Simulation summary

[r²SCAN+rVV10 with HSE06 band edges] cubic ZnAl2O4(111)/rocksaline MgMoN2(0001) heterojunction: valence offset (film less substrate) = -4.29 eV, conduction offset (film less substrate) = 0.47 eV
[r²SCAN+rVV10 with HSE06 band edges] orthorhombic Ag3PS4(010)/rhombohedral Sb2Te3(0001) heterojunction: valence offset (film less substrate) = -0.922 eV, conduction offset (film less substrate) = 1.16 eV
[r²SCAN+rVV10 with HSE06 band edges] hexagonal WS2(0001)/wurtz-stannite Cu2CdSiSe4(110) heterojunction: valence offset (film less substrate) = 0.00611 eV, conduction offset (film less substrate) = -0.0637 eV
[r²SCAN+rVV10 with HSE06 band edges] cubic ZnS(110)/cubic RuS2(100) heterojunction: valence offset (film less substrate) = -0.413 eV, conduction offset (film less substrate) = 1.24 eV
[r²SCAN+rVV10 with HSE06 band edges] hexagonal PrBr3(10-11)/trigonal Si3N4(10-10) heterojunction (remark: 4f levels left out): valence offset (film less substrate) = -0.995 eV, conduction offset (film less substrate) = -2.83 eV
[r²SCAN+rVV10 with HSE06 band edges] P-3m1 HfS2(0001) on R-3m Bi2Te2S(0001): valence offset (film less substrate) = -1.45 eV
[r²SCAN+rVV10 with HSE06 band edges] monoclinic Pb2O3(100)/monoclinic BiScO3(010) heterojunction: valence offset (film less substrate) = 0.63 eV, conduction offset (film less substrate) = -0.97 eV
[r²SCAN+rVV10 with HSE06 band edges] cuprite Cu2O(110)/monoclinic HfS3(001) heterojunction: valence offset (film less substrate) = 0.18 eV, conduction offset (film less substrate) = 0.20 eV
[r²SCAN+rVV10 with HSE06 band edges] orthorhombic AgCu2PS4(110)/4H SiC(10-10) heterojunction: valence offset (film less substrate) = 0.323 eV, conduction offset (film less substrate) = -0.324 eV
[r²SCAN+rVV10 with HSE06 band edges] cubic FeSi(100)/tetragonal BPO4(100) heterojunction: valence offset (film less substrate) = 7.22 eV, conduction offset (film less substrate) = -0.957 eV
[r²SCAN+rVV10 with HSE06 band edges] cubic CsF(100)/cubic BaF2(110) heterojunction: valence offset (film less substrate) = 1.10 eV, conduction offset (film less substrate) = -0.391 eV
[r²SCAN+rVV10 with HSE06 band edges] α-Ge3N4(10-10)/tetragonal Bi2O2Se(103) heterojunction: valence offset (film less substrate) = -0.25 eV
[r²SCAN+rVV10 with HSE06 band edges] SiO2(001) (P4_12_12)/rhombohedral MgCN2(01-12) heterojunction: valence offset (film less substrate) = -1.69 eV, conduction offset (film less substrate) = 0.843 eV
[r²SCAN+rVV10 with HSE06 band edges] tetragonal ZrO2(101)/cubic BP(111)B heterojunction, fit 2: valence offset (film less substrate) = -3.62 eV, conduction offset (film less substrate) = 0.125 eV
[r²SCAN+rVV10 with HSE06 band edges] tetragonal AlGaAs2(100) [zincblende (110)]/perovskite GdScO3(001) heterojunction (remark: 4f levels left out): valence offset (film less substrate) = 2.76 eV, conduction offset (film less substrate) = -1.77 eV
[r²SCAN+rVV10 with HSE06 band edges] orthorhombic Sb2Se3(101)/anti-bixbyite Mg3P2(110) heterojunction: valence offset (film less substrate) = 0.22 eV, conduction offset (film less substrate) = -0.67 eV